DFT results

Compound	Symmetry	Method	Result
Ta2PtAl3	No. 194	BLYP	unit cell volume 193.8 Å³; number of atoms in the cell 12
ScAu5	No. 189	HISS	unit cell volume 107.2 Å³; number of atoms in the cell 6
ordered Sc0.6In0.4N	No. 12	r2SCAN-L	unit cell volume 238.9 Å³; number of atoms in the cell 20
SrMgNi2Si2	No. 164	r²SCAN	unit cell volume 104.8 Å³; number of atoms in the cell 6
ordered Mg0.25Hg0.25Zn0.375Cd0.125S	No. 6	MACE-MPA-0 (machine-learned potential)	unit-cell volume 373.6 Å³; number of atoms in the cell 16
AgPbUCl6	No. 147	r2SCAN+rVV10	unit-cell volume (Z = 2) 427.5 Å³
ScKS2	R-3m	PET-MAD-S 1.6+D3(BJ) (machine-learned potential)	volume of the unit cell (hexagonal axes) 270.1 Å³; number of formula units Z 3; volume per atom 22.51 Å³
CaLa2C	No. 166	PBE	conventional cell volume (hexagonal axes, 12 atoms) 373.3 Å³